Simulation summary

At the r²SCAN+rVV10 level, Nb(110) on AlN(10−10) (wurtzite structure) shows an interfacial separation of 2.23 Å.

According to r²SCAN+rVV10, the V(110)/YF3(010) (β-YF3 type) interface has an interfacial separation of 2.14 Å.

According to r²SCAN+rVV10, the W(110)/NaTaO3(120) (orthorhombic perovskite type) interface has an interfacial separation of 1.37 Å.